Within HSE06, the (111) surface of Ba2ZnTeO6 in Fm-3m (ending in half a plane of Zn over BaO3, from the bulk band edges) is found to have a surface electron affinity of 3.14 eV.

Within HSE06+D3(BJ), a freestanding sheet of Hf5SSe9 in #8 (layer count 1) is found to have a surface electron affinity of 4.81 eV.

a ScYN2(110) slab in #141 (slab thickness = 6.6 Å) was studied in PBEsol, where its surface electron affinity equals 2.10 eV.

a CoBaP2O7(010) slab in #2 (terminated by O over O and O, from the bulk band edges) was studied in HSE06, where its surface electron affinity equals 2.53 eV.

Within TASK, a Li4SeO5(001) slab in #15 (slab thickness = 7.8 Å) is found to have a surface electron affinity of 1.00 eV.

Within r2SCAN, the (11-20) surface of RbTlS in P3m1 (10.7 Å film) is found to have a surface electron affinity of 2.00 eV.

The (100) surface of Ho3PON4 in I4/mcm (ending in Ho over 2 N, from the bulk band edges) was studied in r2SCAN (remark: The ionisation energy lies outside the usual range, so it may be wrong; 4f levels left out), where its surface electron affinity equals -0.67 eV.

Within HISS, a CuKS(001) slab in #62 (slab thickness = 15.5 Å) is found to have a surface electron affinity of 2.07 eV.